Task: estimate the r2SCAN result for HfMnSi (P4/nmm).
Answer: states at the Fermi level per eV per atom of its element (Hf 5d) 0.64, states at the Fermi level per eV per atom of its element (Mn 3d) 0.70 and states at the Fermi level per eV per atom of its element (Si 3p) 0.11

Task: estimate the r2SCAN result for cubic Co2 Ga1 Ta1 (Fm3̄m).
Answer: bulk modulus 219 GPa

Task: estimate the r2SCAN result for hexagonal Cr1 N3 Sr3 (P6₃/m).
Answer: interband ε2 (3 eV) 2.8 and interband ε2 (5 eV) 7.8

Task: estimate the r2SCAN+U result for BiFeIn2O6 (R3) (at 600 K).
Answer: lattice thermal conductivity 2.3 W/(m K), isotopically pure lattice thermal conductivity 2.3 W/(m K), lattice thermal conductivity in 100 nm grains 1.9 W/(m K), lattice thermal diffusivity 0.76 mm²/s, isochoric heat capacity 3.03 MJ/(m³ K) and heat capacity weighted anharmonic linewidth percent of frequency 7.4

Task: estimate the r2SCAN result for tetragonal As2 Ca4 N1 (I4/mmm).
Answer: formation energy -1.24 eV per atom

Task: estimate the r2SCAN result for monoclinic O1 P1 Sb1 Sc3 (P2₁/m).
Answer: theoretical band gap 0.00 eV

Q: What does r2SCAN+rVV10 with HSE06 band edges give for a Te-on-Zn antisite in tetragonal ordered Cd₀.₅Zn₀.₅Te (P4̄m2) (growth conditions most conducive to defect formation) (remark: further charges may be stable)?
A: The formation energy with Fermi level at valence band top (charge +2) is 1.01 eV, the formation energy with Fermi level at valence band top (charge +1) is 1.06 eV, the formation energy with Fermi level at valence band top (charge 0) is 1.48 eV, the formation energy with Fermi level at valence band top (charge -1) is 2.71 eV and the formation energy with Fermi level at valence band top (charge -2) is 3.92 eV.

Task: estimate the r2SCAN result for the hexagonal Ir3 Si2 (112̄4) surface (P6̄m2).
Answer: surface energy 0.55 J/m²

Q: What does r2SCAN+rVV10 give for monoclinic La4 Rh1 Te3 (P2/c)?
A: The states at the Fermi level per eV per atom of its element (La 5d) is 0.84, the states at the Fermi level per eV per atom of its element (La 4f) is 0.074, the states at the Fermi level per eV per atom of its element (Rh 4d) is 0.15, the states at the Fermi level per eV per atom of its element (Te 5s) is 0.005 and the states at the Fermi level per eV per atom of its element (Te 5p) is 0.062.

Q: What does r2SCAN give for SrCuH3 (Cmc21)?
A: The field gradient Vzz (Sr) is 3.91 ×10²¹ V/m², the field gradient's asymmetry (Sr) is 0.15, the quadrupole coupling size (Sr) is 28.8 MHz, the highest NQR line (Sr) is 4.79 MHz, the field gradient Vzz (Cu) is 0.97 ×10²¹ V/m² and the field gradient's asymmetry (Cu) is 0.61.

Measurements on Ag1 Ga1 O2 (α, delafossite, R-3m) find a band gap of 2.38 eV.
Task: estimate the HSE06 result for rhombohedral Ag1 Ga1 O2 (R3m).
Answer: theoretical band gap 1.81 eV

Q: What does r2SCAN give for tetragonal Cs1 K2 O4 Ta1 (I4̄2m)?
A: The field gradient Vzz (O) is 0.95 ×10²¹ V/m², the field gradient's asymmetry (O) is 0.12, the quadrupole coupling size (O) is 0.591 MHz and the highest NQR line (O) is 0.177 MHz.